gold diantimonide (AuSb2) [Cmcm] by r²SCAN+rVV10 -> energy above hull 42 meV/atom, cohesive energy 3.15 eV/atom, states at Fermi level 0.42 per eV per atom, unenhanced Sommerfeld coefficient 3.00 mJ/(mol K²), density 9.90 g/cm³, formation energy with spin-orbit coupling -0.026 eV/atom [measured: AuSb2 (Pa-3): formation enthalpy = -19.5 kJ/mol, or -0.0674 eV/atom (298 K); AuSb2 (aurostibite, Pa-3): density = 9.98 g/cm³ (synthetic)]
Sc2IrZn [Fm-3m] by r2SCAN -> energy above hull 6 meV/atom, cohesive energy 4.95 eV/atom, states at Fermi level 0.51 per eV per atom, unenhanced Sommerfeld coefficient 4.76 mJ/(mol K²), density 8.33 g/cm³, formation energy with spin-orbit coupling -0.779 eV/atom
Pu2O2Cl5 [Cmmm] by r²SCAN+U -> energy above hull 71 meV/atom, states at Fermi level 0.05 per eV per atom, unenhanced Sommerfeld coefficient 0.99 mJ/(mol K²), density 4.80 g/cm³, states at Fermi level with spin-orbit coupling 0.05 per eV per atom
Hf2AgZn2 [P4/mbm] by r2SCAN -> energy above hull 47 meV/atom, cohesive energy 3.88 eV/atom, states at Fermi level 0.52 per eV per atom, unenhanced Sommerfeld coefficient 6.15 mJ/(mol K²), density 11.15 g/cm³, formation energy with spin-orbit coupling -0.169 eV/atom
RbAcPd6O8 [Pm-3] by r2SCAN -> energy above hull 62 meV/atom, cohesive energy 4.35 eV/atom, states at Fermi level 0.16 per eV per atom, unenhanced Sommerfeld coefficient 6.1 mJ/(mol K²), density 8.55 g/cm³, formation energy with spin-orbit coupling -1.126 eV/atom
CoRuTe4 [P21/c] by r2SCAN -> energy above hull 37 meV/atom, cohesive energy 3.60 eV/atom, states at Fermi level 0.32 per eV per atom, unenhanced Sommerfeld coefficient 4.62 mJ/(mol K²), density 8.40 g/cm³, formation energy with spin-orbit coupling -0.236 eV/atom
Sc4AlSnN2 [P-6m2] by r2SCAN -> energy above hull 103 meV/atom, cohesive energy 5.39 eV/atom, states at Fermi level 0.43 per eV per atom, unenhanced Sommerfeld coefficient 8.08 mJ/(mol K²), density 4.44 g/cm³, formation energy with spin-orbit coupling -1.320 eV/atom
AgSb3S6 [P21/m] by r2SCAN -> energy above hull 92 meV/atom, cohesive energy 2.99 eV/atom, states at Fermi level 0.42 per eV per atom, unenhanced Sommerfeld coefficient 9.9 mJ/(mol K²), density 4.64 g/cm³, formation energy with spin-orbit coupling -0.157 eV/atom